Simulation summary

KSnVCl6 (P312) was studied in r2SCAN+U+rVV10, where its dNN(V–Cl) equals 2.40 angstrom, its dNN(Sn–Cl) equals 2.80 angstrom and its dNN(K–Cl) equals 3.08 angstrom.

Within r²SCAN, Ca2Al2Ge3 (C2/m) is found to have a NN Ge–Ge separation of 2.44 angstrom, a dNN(Al–Ge) of 2.54 angstrom and a dNN(Ca–Ge) of 3.00 angstrom.

Pd5Ag5Au2 (C2/m) was studied in r²SCAN, where its dNN(Pd–Ag) equals 2.79 angstrom, its NN Pd–Pd separation equals 2.80 angstrom, its NN Ag–Ag separation equals 2.81 angstrom and its dNN(Pd–Au) equals 2.82 angstrom.

Cu3AuZn6 (P21/m) was studied in r²SCAN, where its dNN(Cu–Zn) equals 2.56 angstrom, its NN Zn–Zn separation equals 2.56 angstrom and its dNN(Au–Zn) equals 2.65 angstrom.

Within r²SCAN, Ti8SnBi2 (C2/m) is found to have a NN Ti–Ti separation of 2.74 angstrom, a dNN(Ti–Sn) of 2.83 angstrom and a dNN(Ti–Bi) of 2.84 angstrom.

Within r²SCAN, Y6Mg23Si (Fm-3m) is found to have a dNN(Y–Si) of 2.85 angstrom and a NN Mg–Mg separation of 2.92 angstrom.

Within r²SCAN, Nb12In3Sn (Pmmm) is found to have a NN Nb–Nb separation of 2.62 angstrom, a dNN(Nb–In) of 2.96 angstrom and a dNN(Nb–Sn) of 2.96 angstrom.

UReB4 (Cmmm) was studied in r²SCAN, where its NN B–B separation equals 1.74 angstrom, its dNN(Re–B) equals 2.29 angstrom and its dNN(U–B) equals 2.65 angstrom.